## TiCaNa2O4 in I-42m, #121
DFT (r2SCAN) results
electron effective mass m_n* (density of states): 0.70 mₑ
N_C (300 K): 1.5e+19 cm^-3
energy separation between the two lowest conduction bands: 1.14 eV
effective mass (holes): 12 mₑ
m*_DOS,h: 18 mₑ
effective density of states in the valence band at 300 K: 1.9e+21 cm^-3

## AuPd2Ni2 in Pmmm, #47, superlattice with 1/1 periodicity
PBEsol+DMFT results
max. long-lived d moment (PM state): 0.724 μ_B
max. instantaneous d moment: 1.050 μ_B

## GaCr3C in Pm-3m, #221
DFT (r2SCAN) results
absorption cross section per unit volume of a small sphere in water from 400 to 700 nm: 11 μm²/μm³
absorption cross section per unit volume of a small sphere in water from 700 to 1350 nm: 3.1 μm²/μm³

## UYO4 in I41/amd, #141
LDA+U results
maximum site-projected spin moment: 0.884 μ_B

## WTeS/Cu2WS4 bilayer
r2SCAN+rVV10 with HSE06 band edges results
remark: this method failed a lab check: barrier for holes
valence band discontinuity ΔE_v (positive if higher in the bottom layer): -0.297 eV

## ScZnRbF6 in Imma, #74
DFT (r2SCAN) results
mean atomic volume: 17 Å³ per atom

## RbCs2AsF6 in Fm-3m, #225
HSE06+BSE results
binding energy E_b of the lowest-energy direct exciton: 1.370 eV
first bright exciton energy E_X: 4.476 eV
589 nm refractive index with excitonic contributions included: 1.650

## hexagonal divanadium nitride
DFT (r2SCAN) results
rigidity modulus: 151 GPa
Young's modulus E: 385 GPa
Poisson coefficient: 0.28
crystal density: 6.21 g/cm³
K: 287 GPa
elastic anisotropy index Aᵁ: 0.13
measured: density = 5.99 g/cm³

## ZrSi2-type hafnium digermanide, +1.5% [100] uniaxial strain
PET-OMAD-S (machine-learned potential) results
E_strain: 1.588 meV/atom
tension-positive uniaxial stress: 1.940 GPa

## BiGa24In8P31 in P1, #1
r2SCANh results
calculated band gap: 2.1 eV

## PbSnC4N2H16I6 in P1, #1
optB86b-vdW results
enthalpy of formation: -0.3 eV per atom

## PbCaTl2Br6 in P21/c, #14
r2SCAN+rVV10 results
principal EFG component V_zz at the Tl site: -4.59 ×10²¹ V/m²
quadrupole asymmetry parameter for thallium: 0.70
principal EFG component V_zz at the Ca site: 0.51 ×10²¹ V/m²
quadrupole asymmetry parameter for calcium: 0.53
modulus of the calcium nuclear quadrupole coupling e²Qq/h: 0.500 MHz
maximum calcium nuclear quadrupole resonance (NQR) frequency: 0.104 MHz